DFT results

r²SCAN+SOC predicts that conduction electrons in Pt3Rb2S4 (space group Fmmm, orthorhombic) has a (S²σ/τ)_max at T = 300 K of 18 ×10¹⁰ W/(m K² s), a (S²σ/τ)_max at T = 600 K of 33 ×10¹⁰ W/(m K² s) and a (S²σ/τ)_max at T = 900 K of 37 ×10¹⁰ W/(m K² s). r²SCAN gives Ba3In2O9W (space group Immm, orthorhombic) an E_hull of 0.0 meV atom⁻¹, an E_coh of 5.58 eV per atom, a volumetric mass density of 7.42 g cm⁻³ and a formation enthalpy with spin-orbit coupling of -2.611 eV per atom. HSE06+SOC predicts that hole-type charge carriers in strontium tellurate (SrTeO4) (space group Pbcn, orthorhombic) has a (S²σ/τ)_max at T = 300 K of 17 ×10¹⁰ W/(m K² s), a (S²σ/τ)_max at T = 600 K of 26 ×10¹⁰ W/(m K² s) and a (S²σ/τ)_max at T = 900 K of 26 ×10¹⁰ W/(m K² s). HSE06+D3 predicts that ordered W0.5Mo0.5Se2 (space group Cm, monoclinic) (4 GPa) (remark: without LO-TO splitting) has a top zone-centre optical mode of 364 cm⁻¹. r²SCAN+U predicts that iron aluminate (FeAl2O4) (space group I41/amd, tetragonal) has a largest sphere-integrated spin magnetisation of 3.32 Bohr magnetons. PBEsol predicts that EuO6Ta2 (space group P4/mmm, tetragonal) has a density of states N(E) averaged over approximately EF ± 0.4 eV of 0.985 states/eV per atom, a spin polarization near EF of 91.98 % and a maximum local spin moment of 6.638 Bohr magnetons. r²SCAN+rVV10 predicts that amorphous As42Se35Te23 (remark: a learned potential made the glass) has a specific mass of 4.83 g cm⁻³. r²SCAN gives Pd5SeZn(100) (space group P4/mmm, tetragonal) (top layer Pd2Zn, then Pd3Se) an electron work function of 4.67 eV. SevenNet-l3i5 (machine-learned potential) gives Mg2O8P2Sr (space group R3m, rhombohedral) a wavenumber of the lowest-lying optical phonon at the Brillouin zone centre (negative if imaginary) of -215.8 cm⁻¹. r²SCAN predicts that La2NNi (space group Cmcm, orthorhombic) has a formation energy per atom of -0.89 eV per atom. r²SCAN+rVV10 gives C16H28N2O4 (space group P-1) a computed smallest direct gap of 3.62 eV. r²SCAN gives Rh4RuTi5 (space group P4/mmm, tetragonal) a bare intraband plasma frequency ħω_p of 5.08 eV, a lowest of the three principal unscreened plasma energies of 3.72 eV, a lowest-energy plasmon of 10.86 eV, a solar absorptivity of the opaque material of 44 %, a daylight transmittance of a 10 nm film of 26 % and a hyperbolic bandwidth of 0.00 eV. r²SCAN predicts that the (111) surface of Y3GaS6 (space group Cmc21) (ending in Y over S, from the bulk band edges) has a surface ionization energy of 5.93 eV. r²SCAN with HSE06 band edges predicts that Sb at the Ge position in Ag2BeGeS4 (space group I-4, tetragonal) has an emission linewidth at 300 K for hole capture by the 0 charge state of 0.38 eV. r²SCAN gives SrCaTi2O6 (space group Pmc21) (at 300 K) a phonon thermal conductivity (κph) of 3.4 W/(m·K), a lattice thermal conductivity κ_pure of isotopically pure material of 3.4 W/(m·K), a lattice thermal conductivity at a grain size of 100 nm of 3.2 W/(m·K), a thermal diffusivity due to phonons of 1.2 mm²/s, a volumetric heat capacity at constant volume of 2.82 MJ/(m³ K) and an anharmonic linewidth/frequency (heat-capacity-weighted, %) of 4.1. HSE06 gives AsBGaP (space group R3m, rhombohedral) (+2.4% biaxial strain parallel to (0001), zero out-of-plane strain) a computed Eg (direct) of 1.716 eV, an E_strain of 14.82 meV atom⁻¹ and an avg. in-plane stress (+ = tension) of 5.632 GPa. r²SCAN predicts that AlIn2N3 (space group P-3m1, trigonal) (6 GPa) has a length of lattice vector a of 3.122 Å, a c-axis lattice parameter of 7.740 Å, a volumetric mass density of 7.592 g cm⁻³, an average nearest-neighbor distance of 2.184 Å, a min. In–1NN distance of 2.263 Å and a longest In bond length in the first coordination shell of 2.291 Å. r²SCAN predicts that Zn at the Co position in BCo2SiZr (space group I4mm, tetragonal) (1/10 substitution) has a density of states N(E) averaged over approximately EF ± 0.4 eV of 0.505 states/eV per atom. r²SCAN gives In3O5 (space group P21/c, monoclinic) a volume of 13.8 Å³ per atom. r²SCAN predicts that corundum-type Mg4Ta2O9 (space group P-3c1) has a highest infrared-active longitudinal optical mode frequency of 809 cm⁻¹. HSE06 predicts that Al3AuNb2 (space group R-3m, rhombohedral) has a volume of 15.9 Å³ per atom. r²SCAN+rVV10 gives K4P2PtS8 (space group P-1, triclinic) a formation energy per atom of -0.99 eV per atom. r²SCAN gives Ag2Au10Sr (space group Fmmm, orthorhombic) a σ_abs/V for a small spherical nanoparticle in water at λ = 400–700 nm of 29 μm²/μm³ and a σ_abs/V for a small spherical nanoparticle in water at λ = 700–1350 nm of 3.2 μm²/μm³. r²SCAN+rVV10 predicts that KW3Te3 (space group P63/m) has a spin polarization P of the electric current (P < 0 for minority spin) of 0.00 %, a vF (rms) of 4.20 10⁵ m/s, a minimum plasma energy ħω_p over all directions of 0.16 eV, a ρλ of 113.9 10⁻¹⁶ Ω m², a product of bulk resistivity and mean free path along the most favourable axis of 39.5 10⁻¹⁶ Ω m² and a plasma frequency ωp along a of 0.16 eV.